Calculated properties

compound, functional, remark, result
amorphous Si31Ge20Te49, r2SCAN+rVV10, a learned potential made the glass; this method failed its lab check; its conductivities tend to be low, Allen-Feldman thermal conductivity (600 K) 0.143 W/(m K)
"a-GeO2–Ta2O5 (75 mol% GeO2, 25 mol% Ta2O5)", r2SCAN+rVV10, a learned potential made the glass; this method failed its lab check; its conductivities tend to be low, Allen-Feldman thermal conductivity (600 K) 0.668 W/(m K)
a-Si0.72Ba0.19Mg0.09O0.54N0.78, r2SCAN+rVV10, a learned potential made the glass; this method failed its lab check; its conductivities tend to be low, Allen-Feldman thermal conductivity (600 K) 0.953 W/(m K)
"a-SiO2–Al2O3–BaO (56.3 mol% SiO2, 14.9 mol% Al2O3, 28.7 mol% BaO)", r2SCAN+rVV10, a learned potential made the glass; this method failed its lab check; its conductivities tend to be low, Allen-Feldman thermal conductivity (100 K) 0.345 W/(m K); Allen-Feldman thermal conductivity (150 K) 0.467 W/(m K); Allen-Feldman thermal conductivity (200 K) 0.552 W/(m K); Allen-Feldman thermal conductivity (250 K) 0.614 W/(m K); Allen-Feldman thermal conductivity (400 K) 0.724 W/(m K); Allen-Feldman thermal conductivity (500 K) 0.763 W/(m K)
a-As5Sb25Te45S25 (at.%), r2SCAN+rVV10, a learned potential made the glass; this method failed its lab check; its conductivities tend to be low, Allen-Feldman thermal conductivity (100 K) 0.142 W/(m K); Allen-Feldman thermal conductivity (150 K) 0.148 W/(m K); Allen-Feldman thermal conductivity (200 K) 0.151 W/(m K); Allen-Feldman thermal conductivity (250 K) 0.152 W/(m K); Allen-Feldman thermal conductivity (400 K) 0.153 W/(m K); Allen-Feldman thermal conductivity (500 K) 0.154 W/(m K)
amorphous In71W16Mg13 oxide, r2SCAN+rVV10, a learned potential made the glass; this method failed its lab check; its conductivities tend to be low, Allen-Feldman thermal conductivity (100 K) 0.403 W/(m K); Allen-Feldman thermal conductivity (150 K) 0.529 W/(m K); Allen-Feldman thermal conductivity (200 K) 0.617 W/(m K); Allen-Feldman thermal conductivity (250 K) 0.677 W/(m K); Allen-Feldman thermal conductivity (400 K) 0.771 W/(m K); Allen-Feldman thermal conductivity (500 K) 0.799 W/(m K)
a-Si41Se59 (at.%), r2SCAN+rVV10, a learned potential made the glass; this method failed its lab check; its conductivities tend to be low, Allen-Feldman thermal conductivity (600 K) 0.191 W/(m K)
"a-ZnO–Ga2O3 (75 mol% ZnO, 25 mol% Ga2O3)", r2SCAN+rVV10, a learned potential made the glass; this method failed its lab check; its conductivities tend to be low, Allen-Feldman thermal conductivity (600 K) 0.861 W/(m K)
amorphous Ge23Sb23Te54, r2SCAN+rVV10, a learned potential made the glass; this method failed its lab check; its conductivities tend to be low, Allen-Feldman thermal conductivity (100 K) 0.157 W/(m K); Allen-Feldman thermal conductivity (150 K) 0.164 W/(m K); Allen-Feldman thermal conductivity (200 K) 0.166 W/(m K); Allen-Feldman thermal conductivity (250 K) 0.167 W/(m K); Allen-Feldman thermal conductivity (400 K) 0.169 W/(m K); Allen-Feldman thermal conductivity (500 K) 0.169 W/(m K)
a-In16As7Te22Se55 (at.%), r2SCAN+rVV10, a learned potential made the glass; this method failed its lab check; its conductivities tend to be low, Allen-Feldman thermal conductivity (600 K) 0.152 W/(m K)
a-Sn9Sb16Se75 (at.%), r2SCAN+rVV10, a learned potential made the glass; this method failed its lab check; its conductivities tend to be low, Allen-Feldman thermal conductivity (600 K) 0.147 W/(m K)
amorphous Si94Sr6 oxynitride with 67% N, r2SCAN+rVV10, a learned potential made the glass; this method failed its lab check; its conductivities tend to be low, Allen-Feldman thermal conductivity (100 K) 0.421 W/(m K); Allen-Feldman thermal conductivity (150 K) 0.667 W/(m K); Allen-Feldman thermal conductivity (200 K) 0.854 W/(m K); Allen-Feldman thermal conductivity (250 K) 0.994 W/(m K); Allen-Feldman thermal conductivity (400 K) 1.25 W/(m K); Allen-Feldman thermal conductivity (500 K) 1.34 W/(m K)
amorphous Sb39Ge21Se40, r2SCAN+rVV10, a learned potential made the glass; this method failed its lab check; its conductivities tend to be low, Allen-Feldman thermal conductivity (100 K) 0.148 W/(m K); Allen-Feldman thermal conductivity (150 K) 0.156 W/(m K); Allen-Feldman thermal conductivity (200 K) 0.159 W/(m K); Allen-Feldman thermal conductivity (250 K) 0.160 W/(m K); Allen-Feldman thermal conductivity (400 K) 0.162 W/(m K); Allen-Feldman thermal conductivity (500 K) 0.162 W/(m K)
amorphous C61Si26N13 at 2.732 g/cm³, r2SCAN+rVV10, a learned potential made the glass; this method failed its lab check; its conductivities tend to be low, Allen-Feldman thermal conductivity (100 K) 0.458 W/(m K); Allen-Feldman thermal conductivity (150 K) 0.768 W/(m K); Allen-Feldman thermal conductivity (200 K) 1.02 W/(m K); Allen-Feldman thermal conductivity (250 K) 1.21 W/(m K); Allen-Feldman thermal conductivity (400 K) 1.55 W/(m K); Allen-Feldman thermal conductivity (500 K) 1.67 W/(m K)
amorphous Ge11Se81S8, r2SCAN+rVV10, a learned potential made the glass; this method failed its lab check; its conductivities tend to be low, Allen-Feldman thermal conductivity (100 K) 0.116 W/(m K); Allen-Feldman thermal conductivity (150 K) 0.122 W/(m K); Allen-Feldman thermal conductivity (200 K) 0.124 W/(m K); Allen-Feldman thermal conductivity (250 K) 0.125 W/(m K); Allen-Feldman thermal conductivity (400 K) 0.126 W/(m K); Allen-Feldman thermal conductivity (500 K) 0.126 W/(m K)
amorphous In14Sn8Se78, r2SCAN+rVV10, a learned potential made the glass; this method failed its lab check; its conductivities tend to be low, Allen-Feldman thermal conductivity (100 K) 0.139 W/(m K); Allen-Feldman thermal conductivity (150 K) 0.147 W/(m K); Allen-Feldman thermal conductivity (200 K) 0.150 W/(m K); Allen-Feldman thermal conductivity (250 K) 0.151 W/(m K); Allen-Feldman thermal conductivity (400 K) 0.153 W/(m K); Allen-Feldman thermal conductivity (500 K) 0.154 W/(m K)